First-principles data

r2SCAN run on Ga6P3NSb2 in Cm finished: mean distance from P to its 4 nearest neighbours = 2.393 Å, mean distance from N to its 4 nearest neighbours = 2.091 Å